Simulation summary

rVV10 run on triclinic Ge2SbS3 [P-1], selenium at the antimony position (Se_Sb), 1 out of 6 finished: energy of substitution = 0.68 eV
r2SCAN run on 1T-HfS2, magnesium at the hafnium position (Mg_Hf), 1 out of 9 (remark: doubtful: it includes the strain energy of another functional's geometry) finished: energy of substitution = 4.27 eV
r2SCAN run on trigonal AlAgY [P31m], lead at the silver position (Pb_Ag) (next to 6 Al and 3 Y), 1 out of 9 finished: energy of substitution = 0.74 eV
r2SCAN+rVV10 run on tetragonal In2Pd9Y [P4/mmm], copper at the palladium position (Cu_Pd) (site 4 of 4), 1 out of 18 (remark: doubtful: it includes the strain energy of another functional's geometry) finished: energy of substitution = 0.33 eV
r2SCAN+SOC run on monoclinic Cu9LaSr2 [C2/m], zinc at the copper position (Zn_Cu) (site 3 of 3), 1 out of 27 (remark: doubtful: it includes the strain energy of another functional's geometry) finished: energy of substitution = -0.34 eV
PET-OMat-S (machine-learned potential) run on tetragonal NiPd6Mn [P4/mmm], lithium at the palladium position (Li_Pd) (next to 2 Mn, 2 Ni and 8 Pd), 1 out of 24 finished: energy of substitution = -0.61 eV
HSE06 run on InSb-IV [Cmcm], Se substituting for Sb (6-fold site), 1 in 12 finished: energy of substitution = -0.82 eV
r2SCAN run on Rh7Ni2 [P-31m], Pt substituting for Ni, 1 in 6 finished: energy of substitution = -0.32 eV
r2SCAN+D3(BJ)-ATM run on orthorhombic In2CaO4 [Cmcm], fluorine at the oxygen position (F_O) (next to 2 Ca and 3 In), 1 out of 16 (remark: doubtful: it includes the strain energy of another functional's geometry) finished: energy of substitution = 0.22 eV
BEEF-vdW run on Mg2La3Au3Sn [Amm2], Zn substituting for Mg, 1 in 8 (remark: doubtful: it includes the strain energy of another functional's geometry) finished: energy of substitution = 0.17 eV
PBEsol run on tetragonal Sc2K2As2O [I4/mmm], barium at the potassium position (Ba_K), 1 out of 10 finished: energy of substitution = -1.30 eV
rVV10 run on TaPtSe2Te2 [P-3m1], As substituting for Se, 1 in 8 finished: energy of substitution = 0.30 eV
MACE-MPA-0 (machine-learned potential) run on Ti3AlC2 [P63/mmc], Li substituting for Al, 1 in 8 finished: energy of substitution = 1.25 eV
SCAN+rVV10 run on Mg2TaPt3 [P4/mmm], Cd substituting for Mg, 1 in 8 (remark: doubtful: it includes the strain energy of another functional's geometry) finished: energy of substitution = 1.29 eV
HSE06 run on orthorhombic Sc4As3Te [Cmmm], iodine at the tellurium position (I_Te), 1 out of 4 finished: energy of substitution = 1.19 eV
r2SCAN run on A15 PtMo3, niobium at the molybdenum position (Nb_Mo), 1 out of 24 finished: energy of substitution = -0.59 eV
r2SCAN+SOC run on ZrPd2Sb [P63/mmc], Ge substituting for Sb, 1 in 8 (remark: doubtful: it includes the strain energy of another functional's geometry) finished: energy of substitution = 0.06 eV
r2SCAN+SOC run on Cr3Si-type PtTi3, iridium at the titanium position (Ir_Ti), 1 out of 24 finished: energy of substitution = -1.40 eV
MACE-MPA-0 (machine-learned potential) run on tetragonal FeCoScSi2 [I-4m2], manganese at the iron position (Mn_Fe), 1 out of 5 finished: energy of substitution = 0.32 eV
HSE06 run on hexagonal CuNi6Ge [P-6m2], platinum at the nickel position (Pt_Ni) (site 1 of 2), 1 out of 18 (remark: doubtful: it includes the strain energy of another functional's geometry) finished: energy of substitution = -1.25 eV
HSE06 run on cubic Ni3Si [Pm-3m], palladium at the nickel position (Pd_Ni), 1 out of 24 (remark: doubtful: it includes the strain energy of another functional's geometry) finished: energy of substitution = 0.19 eV
vdW-DF2 run on RuO2 [P42/mnm], Ge substituting for Ru, 1 in 8 (remark: doubtful: it includes the strain energy of another functional's geometry) finished: energy of substitution = -0.34 eV
TM run on tetragonal FeMnZrP2 [I-4m2], hafnium at the zirconium position (Hf_Zr), 1 out of 5 (remark: doubtful: it includes the strain energy of another functional's geometry) finished: energy of substitution = 0.26 eV
PET-OMat-S (machine-learned potential) run on Cs2AgNbS4 [P-1], Au substituting for Ag, 1 in 4 finished: energy of substitution = 0.31 eV